Computed values

Formula & Space group & Method & Result \\
\hline
monoclinic Pb$_2$NbO$_2$(SeO$_3$)$_2$Cl & P2$_1$ & optB86b-vdW & formation energy per atom -1.56 eV/atom \\
orthorhombic K$_2$AgMgBr$_5$ & Cmc2$_1$ & r2SCAN+rVV10 & formation energy per atom -1.53 eV/atom \\
hexagonal W$_3$VTe$_8$ & P$\bar{6}$m2 & BEEF-vdW & max. atomic spin moment m$_s$ 0.973 μB \\
orthorhombic Ga$_3$BP$_3$Sb & Amm2 & DFT-r2SCAN & lowest ω$_{opt}$(Γ) (< 0 if imaginary) 41.22 cm^-1 \\